First-principles data

We ran GAM on Co5V4 in I4/mmm (remark: doubtful: it includes the strain energy of another functional's geometry) and found that its ΔE_f is 0.1 eV/atom.

We ran r²SCAN on PtIr5 in P4/mmm and found that its volume-normalized absorption cross section of a small nanosphere in water (400–700 nm) is 7.3 μm²/μm³ and its volume-normalized absorption cross section of a small nanosphere in water (700–1350 nm) is 1.7 μm²/μm³.

We ran HSE on ordered AlP0.75As0.25 in Pmm2 and found that its ΔE_f is -0.7 eV/atom.

When AuPtW in P4/nmm is calculated with r²SCAN, the ΔE_f is -0.1 eV/atom.

When Sb16S3 in R-3m is calculated with r2SCAN+rVV10, the Drude plasma energy ħΩ_p is 1.64 eV, the Fermi-surface rms average of v_F is 5.08 ×10⁵ m/s, the ρ_0λ product is 103 ×10⁻¹⁶ Ω m², the plasma frequency along the direction where it is lowest is 1.14 eV, the ω_p,max is 1.84 eV and the resistivity–mean free path product along the best axis is 83.1 ×10⁻¹⁶ Ω m².

When Ba2ZnGa in R3m is calculated with r2SCAN+rVV10, the Ga NQCC (absolute value) is 1.21 MHz and the max. NQR freq. (Ga) is 0.604 MHz.

When terbium incorporated on the scandium sublattice in CsScMo2O8 (cesium scandium molybdate) in P-3m1 (defect formation energy minimized over growth conditions) is calculated with r2SCAN with HSE06 band edges, the ΔE_f(q = 0) with the Fermi energy at the VBM is 0.42 eV.

We ran r2SCAN+rVV10 with HSE06 band edges on LuPO4 (100) (I4_1/amd) with a CdS (10-10) (P6_3mc) overlayer and found that its valence-band edge of CdS above that of LuPO4 is 2.86 eV and its conduction-band edge of CdS above that of LuPO4 is -3.24 eV.

We ran r2SCAN+U on AgMo3O14P2 in P2_1/m and found that its C44 is 16.2 GPa, its C55 is 26.8 GPa, its C66 is 8.3 GPa, its C15 is 0.5 GPa, its C25 is -5.6 GPa and its C35 is -34.7 GPa.

When Ba2Fe2As2N in C2/m is calculated with HSE, the calculated E_g^dir is 1.43 eV.

When La3Mn2Sb3O14 in R-3m is calculated with r2SCAN+U, the C11 is 270 GPa, the C12 is 103 GPa, the C13 is 111 GPa, the C33 is 273 GPa, the C44 is 84.1 GPa and the C14 is 8.0 GPa.

We ran r2SCAN+rVV10 on P63/mmc Mg(10-10) on P21/m Bi2In4S9(101) (remark: this method failed a lab check: work of separation) and found that its work of separation (WoS) is 1.33 J/m2.